{"formula": "cubic SnAgPt2", "sg": "No. 225", "xc": "r2SCAN", "energy above the ground-state hull [meV/atom]": 116, "cohesive energy per atom [eV/atom]": 4.61, "N(EF) [per eV per atom]": 0.37, "band-structure Sommerfeld coefficient γ_band [mJ/(mol K²)]": 3.52, "theoretical density [g/cm^3]": 15.12, "formation energy per atom including spin-orbit coupling [eV/atom]": -0.188}
{"formula": "tetragonal Sn3AgRh4La2", "sg": "No. 115", "xc": "r2SCAN", "energy above the ground-state hull [meV/atom]": 52, "cohesive energy per atom [eV/atom]": 4.91, "N(EF) [per eV per atom]": 0.50, "band-structure Sommerfeld coefficient γ_band [mJ/(mol K²)]": 11.8, "theoretical density [g/cm^3]": 8.93, "formation energy per atom including spin-orbit coupling [eV/atom]": -0.685}
{"formula": "rhombohedral Zn15Co2La2", "sg": "No. 166", "xc": "r2SCAN", "energy above the ground-state hull [meV/atom]": 52, "cohesive energy per atom [eV/atom]": 2.30, "N(EF) [per eV per atom]": 0.35, "band-structure Sommerfeld coefficient γ_band [mJ/(mol K²)]": 15.8, "theoretical density [g/cm^3]": 7.56}
{"formula": "Hf2Rh2Au", "sg": "P4/mbm", "xc": "r2SCAN", "energy above the ground-state hull [meV/atom]": 75, "cohesive energy per atom [eV/atom]": 6.19, "N(EF) [per eV per atom]": 0.63, "band-structure Sommerfeld coefficient γ_band [mJ/(mol K²)]": 7.40, "theoretical density [g/cm^3]": 14.33, "formation energy per atom including spin-orbit coupling [eV/atom]": -0.788}
{"formula": "rhombohedral AlPdTe2", "sg": "No. 160", "xc": "r²SCAN+rVV10", "energy above the ground-state hull [meV/atom]": 83, "cohesive energy per atom [eV/atom]": 3.75, "N(EF) [per eV per atom]": 0.41, "band-structure Sommerfeld coefficient γ_band [mJ/(mol K²)]": 3.88, "theoretical density [g/cm^3]": 6.35, "formation energy per atom including spin-orbit coupling [eV/atom]": -0.449}
{"formula": "Ba2Mg15Ag2", "sg": "R-3m", "xc": "r2SCAN", "energy above the ground-state hull [meV/atom]": 63, "cohesive energy per atom [eV/atom]": 1.92, "N(EF) [per eV per atom]": 0.50, "band-structure Sommerfeld coefficient γ_band [mJ/(mol K²)]": 22.4, "theoretical density [g/cm^3]": 2.92}
{"formula": "orthorhombic La2Si", "sg": "No. 62", "xc": "r2SCAN", "energy above the ground-state hull [meV/atom]": 13, "cohesive energy per atom [eV/atom]": 4.76, "N(EF) [per eV per atom]": 0.53, "band-structure Sommerfeld coefficient γ_band [mJ/(mol K²)]": 3.75, "theoretical density [g/cm^3]": 5.59}
{"formula": "rhombohedral Zn6CuPd", "sg": "No. 166", "xc": "r2SCAN", "energy above the ground-state hull [meV/atom]": 65, "cohesive energy per atom [eV/atom]": 2.28, "N(EF) [per eV per atom]": 0.22, "band-structure Sommerfeld coefficient γ_band [mJ/(mol K²)]": 4.08, "theoretical density [g/cm^3]": 8.62}
{"formula": "rhombohedral TmCs2Te3O12", "sg": "No. 166", "xc": "r2SCAN", "energy above the ground-state hull [meV/atom]": 5, "N(EF) [per eV per atom]": 0.35, "band-structure Sommerfeld coefficient γ_band [mJ/(mol K²)]": 14.6, "theoretical density [g/cm^3]": 5.82, "μ_net without 4f moments [μB per formula unit]": 1, "formation energy per atom including spin-orbit coupling [eV/atom]": -1.639}
{"formula": "Ca5Zn2", "sg": "C2/c", "xc": "r2SCAN", "energy above the ground-state hull [meV/atom]": 10, "cohesive energy per atom [eV/atom]": 2.05, "N(EF) [per eV per atom]": 0.94, "band-structure Sommerfeld coefficient γ_band [mJ/(mol K²)]": 15.54, "theoretical density [g/cm^3]": 2.36}
{"formula": "hexagonal InNb3B2", "sg": "No. 194", "xc": "r2SCAN", "energy above the ground-state hull [meV/atom]": 77, "cohesive energy per atom [eV/atom]": 6.22, "N(EF) [per eV per atom]": 0.37, "band-structure Sommerfeld coefficient γ_band [mJ/(mol K²)]": 5.28, "theoretical density [g/cm^3]": 7.55}
{"formula": "orthorhombic Pa3B2C4", "sg": "No. 71", "xc": "r2SCAN", "energy above the ground-state hull [meV/atom]": 0.0, "cohesive energy per atom [eV/atom]": 7.52, "N(EF) [per eV per atom]": 0.41, "band-structure Sommerfeld coefficient γ_band [mJ/(mol K²)]": 8.73, "theoretical density [g/cm^3]": 10.94, "formation energy per atom including spin-orbit coupling [eV/atom]": -0.661}
{"formula": "tetragonal Al8Co4Hf", "sg": "No. 139", "xc": "r2SCAN", "energy above the ground-state hull [meV/atom]": 42, "cohesive energy per atom [eV/atom]": 4.60, "N(EF) [per eV per atom]": 0.49, "band-structure Sommerfeld coefficient γ_band [mJ/(mol K²)]": 15.1, "theoretical density [g/cm^3]": 5.99, "formation energy per atom including spin-orbit coupling [eV/atom]": -0.443}
{"formula": "trigonal TiHfCSb", "sg": "No. 164", "xc": "r2SCAN", "energy above the ground-state hull [meV/atom]": 41, "cohesive energy per atom [eV/atom]": 6.09, "N(EF) [per eV per atom]": 0.59, "band-structure Sommerfeld coefficient γ_band [mJ/(mol K²)]": 5.56, "theoretical density [g/cm^3]": 9.27, "formation energy per atom including spin-orbit coupling [eV/atom]": -0.786}
{"formula": "tetragonal Ag3La2Ca", "sg": "No. 123", "xc": "r2SCAN", "energy above the ground-state hull [meV/atom]": 23, "cohesive energy per atom [eV/atom]": 3.36, "N(EF) [per eV per atom]": 0.80, "band-structure Sommerfeld coefficient γ_band [mJ/(mol K²)]": 11.34, "theoretical density [g/cm^3]": 6.61}
{"formula": "Sc2W2Si2C", "sg": "C2/m", "xc": "r2SCAN", "energy above the ground-state hull [meV/atom]": 71, "cohesive energy per atom [eV/atom]": 6.37, "N(EF) [per eV per atom]": 0.22, "band-structure Sommerfeld coefficient γ_band [mJ/(mol K²)]": 3.64, "theoretical density [g/cm^3]": 7.78, "formation energy per atom including spin-orbit coupling [eV/atom]": -0.512}